Simulation summary

Crystal	Space group	Theory	Distance to the convex hull [meV/atom]	Atomization energy per atom [eV atom⁻¹]	Electronic density of states at the Fermi level N(EF) [per eV per atom]	Band-structure Sommerfeld coefficient γ_band [mJ/(mol K²)]	Density ρ [g/cm3]	SOC-corrected formation energy [eV atom⁻¹]
Ni2PdTe6	P-31m	r²SCAN+rVV10	4	3.53	0.46	9.81	7.84	-0.273